Calculated properties

PBEsol+DMFT run on B4 Mn1 Ta1 (P6/mmm, no. 191), neutral B_Mn defect, 48-site supercell finished: largest long-lived d-shell local moment in the paramagnetic state = 2.025 Bohr magnetons, maximum equal-time d-shell moment = 2.628 Bohr magnetons
PBEsol+DMFT run on HfMnSe4 (C2/m) finished: largest long-lived d-shell local moment in the paramagnetic state = 3.242 Bohr magnetons, maximum equal-time d-shell moment = 3.464 Bohr magnetons
PBEsol+DMFT run on Li1 O6 Ru1 Sr2(100) surface (I4/m, no. 87), film thickness 5.4 Å finished: largest long-lived d-shell local moment in the paramagnetic state = 0.842 Bohr magnetons, maximum equal-time d-shell moment = 1.749 Bohr magnetons
PBEsol+DMFT run on full-Heusler Co2FeAl, (001) plane strained biaxially by -1% finished: largest long-lived d-shell local moment in the paramagnetic state = 2.531 Bohr magnetons, maximum equal-time d-shell moment = 2.752 Bohr magnetons
PBEsol+DMFT run on Pt1 Rh1 Ti1 (P63/mmc, no. 194) finished: largest long-lived d-shell local moment in the paramagnetic state = 0.112 Bohr magnetons, maximum equal-time d-shell moment = 1.556 Bohr magnetons, mass enhancement m*/m = 1.114
PBEsol+DMFT run on FeIr3 (Pm-3m), Mg substituting for Fe, 1 in 8 finished: largest long-lived d-shell local moment in the paramagnetic state = 1.099 Bohr magnetons, maximum equal-time d-shell moment = 2.125 Bohr magnetons
PBEsol+DMFT run on Fe7 Pd9 (I4/mmm, no. 139) (remark: not the ground state) finished: largest long-lived d-shell local moment in the paramagnetic state = 2.949 Bohr magnetons, maximum equal-time d-shell moment = 3.054 Bohr magnetons
PBEsol+DMFT run on Ag1 Au6 Fe2 (C2/m, no. 12) finished: largest long-lived d-shell local moment in the paramagnetic state = 2.753 Bohr magnetons, maximum equal-time d-shell moment = 2.853 Bohr magnetons
PBEsol+DMFT run on Nb1 O4 V1(110) surface (C2/m, no. 12), film thickness 7.3 Å finished: largest long-lived d-shell local moment in the paramagnetic state = 1.941 Bohr magnetons, maximum equal-time d-shell moment = 2.143 Bohr magnetons
PBEsol+DMFT run on Pd1 Pt1 Ta2 (Amm2, no. 38) finished: largest long-lived d-shell local moment in the paramagnetic state = 0.000 Bohr magnetons, maximum equal-time d-shell moment = 0.837 Bohr magnetons, mass enhancement m*/m = 1.005
PBEsol+DMFT run on Cu1 In4 O7 (C2/m, no. 12), at 8 gigapascals finished: largest long-lived d-shell local moment in the paramagnetic state = 0.749 Bohr magnetons, maximum equal-time d-shell moment = 0.905 Bohr magnetons
PBEsol+DMFT run on Ag2 Hf1 S6 Ti2 (P-31m, no. 162), Mg_Ti defect, 25% Mg-doped finished: largest long-lived d-shell local moment in the paramagnetic state = 0.465 Bohr magnetons, maximum equal-time d-shell moment = 1.535 Bohr magnetons
PBEsol+DMFT run on Al1 C1 Co1 Fe2 (P4/mmm, no. 123), at 3 gigapascals finished: largest long-lived d-shell local moment in the paramagnetic state = 0.624 Bohr magnetons, maximum equal-time d-shell moment = 1.802 Bohr magnetons, mass enhancement m*/m = 1.857
PBEsol+DMFT run on Bi1 In2 Ni3 (P-6m2, no. 187) finished: largest long-lived d-shell local moment in the paramagnetic state = 0.070 Bohr magnetons, maximum equal-time d-shell moment = 0.962 Bohr magnetons, mass enhancement m*/m = 1.304
PBEsol+DMFT run on Hf1 N4 V2 Zr1 (P3m1, no. 156) finished: largest long-lived d-shell local moment in the paramagnetic state = 1.061 Bohr magnetons, maximum equal-time d-shell moment = 2.087 Bohr magnetons, mass enhancement m*/m = 1.870
PBEsol+DMFT run on Hf3 Se7 Te1 Ti1 (P3m1, no. 156) finished: largest long-lived d-shell local moment in the paramagnetic state = 0.077 Bohr magnetons, maximum equal-time d-shell moment = 1.497 Bohr magnetons, mass enhancement m*/m = 1.125